First-principles data

formula	space group	method	remark	result
BaCoF$_{4}$	I4/mcm	r2SCAN+U	-	average spin moment per Co atom including induced moments 3 Bohr magnetons
Na$_{3}$Li$_{3}$Fe$_{2}$F$_{12}$ fluoride garnet	-	r2SCAN+U	-	average spin moment per Fe atom including induced moments 5 Bohr magnetons
vanadium dihydride (VH$_{2}$)	I4/mmm	DFT (r2SCAN)	The state that began with all its spins parallel has lost its moments, and lies 139 meV per spin above this order in r2SCAN, which is far more than parallel spins do in the model. So its spins don't follow the model, and none of these values can be relied on	average spin moment per V atom including induced moments 1.86 Bohr magnetons
NiHfF$_{6}$	R$\bar{3}$	r2SCAN+U	-	average spin moment per Ni atom including induced moments 2 Bohr magnetons
Bi$_{2}$FeSbO$_{8}$	Cmmm	DFT (r2SCAN)	-	average spin moment per Fe atom including induced moments 4.07 Bohr magnetons
SrMgIrO$_{6}$	P312	DFT (r2SCAN)	-	average spin moment per Ir atom including induced moments 0.97 Bohr magnetons
Nb2VCo3	P63/mmc	DFT (r2SCAN)	-	average spin moment per Co atom including induced moments 1.14 Bohr magnetons
NiTiWO$_{6}$	P$\bar{3}$1c	r2SCAN+U	-	average spin moment per Ni atom including induced moments 2 Bohr magnetons
AgCoMnCl$_{6}$	P$\bar{3}$1c	DFT (r2SCAN)	-	average spin moment per Co atom including induced moments 2.99 Bohr magnetons; average spin moment per Mn atom including induced moments 4.02 Bohr magnetons
Sr2ZnIrO6	P-1	DFT (r2SCAN)	-	average spin moment per Ir atom including induced moments 2.84 Bohr magnetons
PbCuVO4(OH)	Pnma	r2SCAN+U	-	average spin moment per Cu atom including induced moments 1 Bohr magnetons
Sr$_{2}$OsO$_{5}$(OH)	P1	DFT (r2SCAN)	-	average spin moment per Os atom including induced moments 1 Bohr magnetons